Simulation summary

[r²SCAN] intermetallic Ca2Ir2In(011) slab (Immm), terminated by a half layer of In over CaIr: scalar surface stress ½ Tr f (positive if tensile) = 0.7 N/m